Simulation summary

rev-vdW-DF2 run on MoVS4 (P-6m2) finished: volume of the unit cell (Z = 1) = 104.6 Å³, volume per atom = 17.44 Å³